First-principles data

We ran hybrid DFT (HSE06) on Heusler HfPd₂Sn [No. 225] (biaxially strained by +0.8% in the (001) plane) and found that its mean atomic volume is 17.7 Å³/atom. We ran DFT (r2SCAN) on FeRh₃Ir₆ [No. 11] and found that its DOS at the Fermi level (SOC included) is 0.96 per eV per atom and its spin-orbit-corrected cohesive energy E_coh is 5.92 eV/atom. When CdInIO₆ [No. 163] is calculated with DFT (r2SCAN), the Vzz(Cd) is 0.52 ×10²¹ V/m², the (Vxx − Vyy)/Vzz at the Cd site is 0.00, the Vzz(In) is 8.64 ×10²¹ V/m², the (Vxx − Vyy)/Vzz at the In site is 0.00, the magnitude of e²qQ/h at the In site is 161 MHz and the highest In NQR frequency is 26.9 MHz. When Sc₄Mn₂Ga₃C₃ [No. 15] is calculated with DFT (r2SCAN), the average Sc Bader charge is 1.62 e, the average Mn Bader charge is 0.79 e, the average Ga Bader charge is -0.82 e and the average C Bader charge is -1.86 e. When C38H30Ge2O2Pt [P-1] is calculated with r2SCAN+rVV10, the average Bader volume per Pt atom is 27.9 Å^3, the average Bader volume per Ge atom is 13.9 Å^3, the average Bader volume per H atom is 6.8 Å^3, the average Bader volume per C atom is 11.8 Å^3 and the average Bader volume per O atom is 19.5 Å^3. When YSi in contact with GaP(110) is calculated with r2SCAN with HSE06 band edges (remark: this method failed a lab check: a barrier's change between two contacts on one III–V crystal; this method failed a lab check: a barrier's change between two nitrides or other such compounds on Si or Ge), the Schottky barrier to the conduction band is 1.20 eV and the Schottky barrier to the valence band is 1.03 eV. When Cs₂RbAg₃P₂ [No. 166] is calculated with AMSET without the carriers' screening of phonons (r2SCAN's bands fitted to HSE06's, with spin-orbit coupling), the relative contribution of polar optical phonons to hole scattering in the pure crystal at 600 K is 98 %, the AMSET p-type PF_best/PF_worst at 600 K and the optimal doping for the best axis is 1.4, the p-type PF_max (AMSET, best axis, 600 K) is 3.8 μW/(cm K²), the AMSET-predicted p-type electrical conductivity at a carrier density of 10¹⁹ cm⁻³ and T = 600 K is 2 S/cm and the μh (p = 10¹⁹ cm⁻³, 600 K, AMSET) is 1 cm² V⁻¹ s⁻¹. When RbKO [No. 216] is calculated with DFT-PBEsol, the heat of formation is -1.03 eV/atom. We ran DFT (r2SCAN) on ZrFe₄B [No. 191] and found that its density of electronic states at εF is 0.53 per eV per atom. We ran r2SCAN with spin–orbit coupling on Sn2TeSe6 [C2/m] (remark: The undoped crystal's own electrons and holes change the coefficient by 10 μV/K or more up to 10¹⁹ per cm³ at 600 K and up to 10²⁰ at 900 K, and the second set's often at heavier doping and lower temperature too. Those values, of which some even have their sign reversed, hang on the gap, and on giving electrons and holes the same relaxation time. r2SCAN usually makes a gap too narrow. HSE06 gives these bands a gap of 0.58 eV) and found that its intrinsic S at T = 300 K along the principal axis with the smallest σ is -87 μV K⁻¹, its intrinsic S at T = 600 K along the principal axis with the smallest σ is -55 μV K⁻¹ and its intrinsic S at T = 900 K along the principal axis with the smallest σ is -48 μV K⁻¹. We ran DFT (r2SCAN) on YSc₂Ni₄Ge₄ [No. 71] and found that its n(Y 4d) per atom summed over filled states is 2.3, its occupied Y 4d band centre relative to EF is -2.80 eV, its n(Sc 3d) per atom summed over filled states is 1.9, its occupied Sc 3d band centre relative to EF is -2.26 eV, its n(Ni 3d) per atom summed over filled states is 8.9 and its occupied Ni 3d band centre relative to EF is -2.04 eV. When wurtz-stannite MgCu₂SiS₄ is calculated with DFT-PBEsol, the lowest zone-center optical phonon frequency (negative if imaginary) is 58.21 cm^-1, the average ε∞ is 6.897 and the n∞ (orientational average) is 2.626. We ran DFT (r2SCAN) on Ca₅SeS₄ [No. 12] and found that its highest LO frequency of the IR-active modes is 338 cm^-1. When BaGaSiF [No. 129] (at the lattice parameters of BaAlSiF) is calculated with DFT (r2SCAN) (remark: doubtful: a control may not isolate what it is meant to, or may not be quite as described; without LO-TO splitting), the highest optical phonon frequency at Γ is 307 cm^-1. When Y vacancy in Y3ScO6 [Cmc21] (site 8b at 0.2 0.39 0.05, in the growth that favours it most) is calculated with r2SCAN with HSE06 band edges, the formation energy at the VBM for charge state -3 is 10.11 eV. When VN(100) deposited on Sb₂TeSe₂(0001) is calculated with r2SCAN+rVV10, the closest atomic contact across the interface is 3.02 Å and the interface dipole Δ is -0.434 eV.